quartz-type germanium dioxide / BEEF-vdW, with its ensemble's spread / energy of formation -1.59 eV per atom [lab value: formation enthalpy = -132.58 kcal/mol, or -1.9164 eV/atom (hexagonal, 298 K, fluorine bomb calorimetry)]
HfMoN (P4/nmm) / PBEsol / lowest optical phonon at the zone centre (negative if imaginary) 122.1 cm⁻¹ / resistivity from phonons at 300 K (in the basal plane) 15.96 μΩ cm / resistivity from phonons at 300 K (along c) 17.95 μΩ cm / electron-phonon coupling constant λ 0.433 / electrons' mean free path at 300 K 7.978 nm
NbCo5 (Cmmm), spins alternating (100) planes / PBEsol / net moment 0.00 μB per atom
LaSb5O12 (R-3m) / r2SCAN / shear modulus 61.5 GPa / Young's modulus 152 GPa / Poisson ratio 0.23 / density 6.12 g/cm³ / hydrostatic bulk modulus 90.6 GPa / universal anisotropy index 0.51
InAl2GaAs2Sb2 (Pm) / HISS / calculated band gap 1.00 eV
CaPb2Zr3O9 (Cmmm), at 4.5 GPa / PBEsol / volume 13.7 Å³ per atom
La4IrAsSe2 (P2/m) / r²SCAN+rVV10 / interband ε2 (3 eV) 10 / interband ε2 (5 eV) 9.2
RbCO2N5 (Cc) / r2SCAN / elastic constant (C46) 3.8 GPa